{"compound": "NiLuSiN", "space_group": "P4/nmm, #129", "method": "DFT (PBEsol)", "ΔEf [eV atom⁻¹]": -1.2}
{"compound": "MgAs2O6", "space_group": "P63/mcm, #193", "system": "at T = 600 K", "method": "r2SCAN meta-GGA", "single-grain lattice thermal conductivity κl (a axis, 100 nm grain) [W/mK]": 7.2, "lattice thermal conductivity along the b axis within a single 100 nm grain [W/mK]": 7.2, "lattice thermal conductivity κL of an individual 100 nm crystallite along the c axis [W/mK]": 4.0}
{"compound": "Ba2ScO3F", "space_group": "I4mm", "system": "Cl on O's site, site 2a at 0 0 0.48", "method": "r2SCAN with HSE06 band edges", "remark": "further charges may be stable", "ZPL for capture of a valence-band hole (initial charge state 0) [eV]": 4.80, "lattice relaxation energy for hole capture by the 0 charge state [eV]": 0.82, "avg. phonon energy (h⁺ capture at q = 0) [meV]": 70, "lower bound to the Huang-Rhys S factor for hole capture at a centre in charge state 0": 11.6, "classical energy barrier for hole capture by multiphonon emission at charge 0 [eV]": 4.87, "peak emission energy Eem for hole capture at charge 0 (if radiative) [eV]": 3.98}
{"compound": "UCuKSe3", "space_group": "Cmcm, #63", "method": "r2SCAN+rVV10", "ΔEf [eV atom⁻¹]": -1.3}
{"compound": "a-Ge-Se-Sb (37 at.% Se and 14 at.% Sb, balance Ge)", "method": "r2SCAN+rVV10", "remark": "a learned potential made the glass", "volumetric mass density [g/cm³]": 5.065, "elastic modulus [GPa]": 38.799, "average number of nearest neighbors per atom": 3.130, "average distance between bonded atoms [Å]": 2.528, "energy of formation ΔEf [eV atom⁻¹]": -0.043}
{"compound": "CuCdSi", "space_group": "F-43m, #216", "method": "DFT (PBEsol)", "ΔEf [eV atom⁻¹]": 0.2}
{"compound": "Fr2MgZn3F12", "space_group": "R-3m", "method": "r2SCAN meta-GGA", "Zn spin moment magnitude (with SOC) [μB]": 0.23, "total spin moment M_spin with spin–orbit coupling (SOC) [μB per formula unit]": 1.99}
{"compound": "WMnB4", "space_group": "Immm, #71", "method": "PBEsol+DMFT", "long-time d-shell moment in the paramagnet (maximum over sites) [μB]": 2.428, "largest instantaneous d-shell moment m_inst [μB]": 2.901}